Computed values

crystal & symmetry & method & remark & mixing enthalpy with respect to C2/m Mn2CoO6 and C2/m Mn2CoS6 [meV/atom] \\
\hline
Mn2CoS3O3 & Cm & HSE06 & doubtful: it includes the strain energy of another functional's geometry & 157.4 \\